Computed values

NdCo₉Si₄ [I4/mcm] by r²SCAN → DOS(EF) 0.38 per eV per atom
YNiAl₂ [Cmcm] by r²SCAN → percent change in lattice parameter a per 1% change in volume 0.23, relative change in lattice constant b (%) for a volume expansion of 1% 0.46, percent expansion of the c axis for 1% volume expansion 0.31